First-principles data

CNBr (Pmmn, No. 59) by HSE06+D3 -> volume of the conventional unit cell 133.6 Å³, number of formula units Z 2
In4N3As (Pmm2, No. 25) by optB88-vdW -> volume of the conventional unit cell 152.4 Å³, number of formula units Z 1
Rb2PtF4 (I4/mmm, No. 139) by DFT (PBE) -> volume of the conventional unit cell 319.2 Å³, number of formula units Z 2
zinc-blende BP by PBE+D3 -> volume of the conventional unit cell (Z = 4) 92.56 Å³
Pb3CdSe2Te2 (R3m, No. 160) by DFT (PBE) -> volume of the conventional unit cell (hexagonal axes) 743.3 Å³, number of formula units Z 3, volume per atom 30.97 Å³
Nb4Se3S (P-6m2, No. 187) by DFT (PBEsol) -> volume of the conventional unit cell 135.1 Å³, number of formula units Z 1, volume per atom 16.89 Å³
NbMo2VS8 (P-6m2, No. 187) by vdW-DF-cx -> volume of the conventional unit cell 212.8 Å³, number of atoms in the cell 12, volume per atom 17.73 Å³
NbAl2W12 (I4/m, No. 87) by hybrid DFT (HSE06) -> volume of the conventional unit cell (Z = 2) 473.7 Å³
MgFe2Pd9 (P4/mmm) by DFT (PBEsol) -> volume of the conventional unit cell (Z = 1) 171.3 Å³
HfNbZnC (P-3m1) by DFT (PBEsol) -> volume of the conventional unit cell 120.7 Å³, number of atoms in the cell 8
TiVC2 (R-3m, No. 166) by DFT (r2SCAN) -> volume of the conventional unit cell (hexagonal axes) 227.8 Å³, number of atoms in the cell 24
La3Ta2N3O4 (I-4m2, No. 119) by PET-OMat-S (machine-learned potential) -> volume of the conventional unit cell 344.3 Å³, number of formula units Z 2
CaZn4S4Se (R3m, No. 160) by vdW-DF-cx -> volume of the conventional unit cell (hexagonal axes) 674.6 Å³, number of formula units Z 3
U3Ir4Ge4 (Cm, No. 8) by DFT (r2SCAN) -> volume of the conventional unit cell (Z = 4) 827.2 Å³, volume per atom 18.80 Å³
VTaSe4 (P2/c, No. 13) by hybrid DFT (HSE06) (remark: doubtful) -> volume of the conventional unit cell (Z = 2) 264.1 Å³
hexagonal CdS by DFT (PBE) -> volume of the conventional unit cell (4 atoms) 104.0 Å³